Computed values

formula & symmetry & functional & result \\
\hline
hexagonal vanadium lead silicide V$_{10}$Pb$_{3}$Si$_{3}$ & P$\bar{6}$2m & SevenNet-0 (machine-learned potential) & unit cell volume (Z = 1) 251.0 Å³; volume per atom 15.69 Å³ \\
hexagonal Hf$_{2}$SiC & P6$_{3}$/mmc & r2SCAN & unit cell volume 123.6 Å³; number of formula units Z 2 \\
hexagonal intermetallic ZrAgZn & P$\bar{6}$m2 & HSE06 & unit-cell volume (3 atoms) 53.99 Å³ \\
PtPdZn4 & C2/m & PET-OMat-S (machine-learned potential) & cell volume 175.0 Å³; number of atoms in the cell 12; volume per atom 14.58 Å³ \\